formula	space group	system	method	result
K2CaCdSb2	P-4m2	-	r2SCAN+rVV10	mn* parallel to the (001) plane 0.14 m0; effective mass of electrons along the crystallographic c axis 0.20 m0
Pu3Ga4Al7	C2/m	-	r2SCAN meta-GGA	Pu-6d N(EF) per eV per Pu atom 0.31; Pu-5f N(EF) per eV per Pu atom 1.68; Ga-4s N(EF) per eV per Ga atom 0.024; Ga-4p N(EF) per eV per Ga atom 0.10; Al-3p N(EF) per eV per Al atom 0.12
LiCa2Pd3	R-3m	-	r2SCAN meta-GGA	ρλ figure of merit along the worst transport axis 22.0 ×10⁻¹⁶ Ω m²
LiCe2NiS5	Cmc21	-	r2SCAN meta-GGA	DOS at the Fermi level 0.77 per eV per atom
Hg2Cd6S7Se	P3m1	-	HSE06 hybrid DFT	V/N 26 Å³/atom
Zr3CuAuIn	Pmma	2 + 2 superlattice	DFT (PBEsol)	formation enthalpy -0.4 eV per atom
YHfSbO6	P-31c	at 300 K	r2SCAN meta-GGA	third- to second-order force ratio F3/F2 in percent at classical thermal displacements 14; percent of heat-carrying phonon scattering due to four-phonon processes 3; coherence contribution to lattice thermal conductivity in percent 4
K3CeBi2S6	C2/m	-	r2SCAN+rVV10	me*[100] 0.79 m0; b-axis electron effective mass 0.81 m0; conduction-band effective mass normal to the (001) plane 48 m0